{"compound": "Bi4O3(BO3)2", "space_group": "P21/c", "method": "r²SCAN+rVV10, corrected for spin-orbit coupling", "enthalpy of formation [eV/atom]": -1.69}
{"compound": "V12PtSi3", "space_group": "Pmmm, orthorhombic", "method": "r2SCAN", "enthalpy of formation [eV/atom]": -0.51}
{"compound": "W2Ru6Al3Ga", "space_group": "I4mm, tetragonal", "method": "PBEsol", "enthalpy of formation [eV/atom]": -0.42}
{"compound": "Ti5AlB8", "space_group": "P63/mmc, hexagonal", "method": "r2SCAN", "enthalpy of formation [eV/atom]": -1.01}
{"compound": "Sn4CdTe5", "space_group": "P-6m2, hexagonal", "method": "PBEsol", "enthalpy of formation [eV/atom]": -0.14}
{"compound": "CaCoAuSiGe", "space_group": "Imm2", "system": "3 + 3 superlattice", "method": "PET-OMat-S (machine-learned potential)", "enthalpy of formation [eV/atom]": -0.40}
{"compound": "BaIrAuBi2", "space_group": "P21/m, monoclinic", "method": "r²SCAN+rVV10", "enthalpy of formation [eV/atom]": -0.46}
{"compound": "La2Pd5Zn", "space_group": "I4mm, tetragonal", "method": "r2SCAN", "enthalpy of formation [eV/atom]": -0.73}
{"compound": "Cs3SbBr6", "space_group": "Fm-3m", "method": "revTPSS", "enthalpy of formation [eV/atom]": -1.44}
{"compound": "CO2", "space_group": "P42/mnm", "system": "started as P41212", "method": "LDA", "enthalpy of formation [eV/atom]": -1.37}
{"compound": "Sr2Au", "space_group": "Cmc21", "method": "r2SCAN", "enthalpy of formation [eV/atom]": -0.57}
{"compound": "Fr2Zn3F8", "space_group": "C2/m", "method": "r2SCAN", "enthalpy of formation [eV/atom]": -2.67}
{"compound": "La2NiPt", "space_group": "P21/m", "method": "r2SCAN", "enthalpy of formation [eV/atom]": -0.76}
{"compound": "Au7Sn", "space_group": "Fm-3m", "method": "r²SCAN-L", "enthalpy of formation [eV/atom]": 0.01}
{"compound": "In2SeS", "space_group": "Imm2, orthorhombic", "method": "rVV10", "enthalpy of formation [eV/atom]": -0.54}
{"compound": "palladium iodate (Pd(IO3)2)", "space_group": "Pbca, orthorhombic", "method": "HSE06+D3", "enthalpy of formation [eV/atom]": -0.23}
{"compound": "YCuZnAl2", "space_group": "I4mm", "method": "PET-OMat-S (machine-learned potential)", "enthalpy of formation [eV/atom]": -0.44}
{"compound": "Cu2Mg2Hg3CdGa2Te10", "space_group": "C2, monoclinic", "method": "r²SCAN+rVV10", "enthalpy of formation [eV/atom]": -0.41}
{"compound": "SnTeSe", "space_group": "P3m1, trigonal", "method": "r²SCAN+D3(BJ)", "enthalpy of formation [eV/atom]": -0.26}
{"compound": "CaNiO3", "space_group": "R-3, rhombohedral", "method": "r²SCAN+U", "enthalpy of formation [eV/atom]": -1.73}
{"compound": "wolframite-type magnesium molybdate", "space_group": "P2/c, monoclinic", "method": "HSEsol", "enthalpy of formation [eV/atom]": -2.35, "experiment": "MgMoO4 (C2/m): formation enthalpy = -329.9 kcal/mol (298 K)"}
{"compound": "In2CF2", "space_group": "P-3m1, trigonal", "method": "HSE06", "enthalpy of formation [eV/atom]": -0.82}
{"compound": "Er2Mo2C3", "space_group": "C2/m, monoclinic", "method": "r2SCAN", "enthalpy of formation [eV/atom]": -0.50}
{"compound": "ZrPt6Si4", "space_group": "P-6m2, hexagonal", "method": "mBEEF", "enthalpy of formation [eV/atom]": -0.84}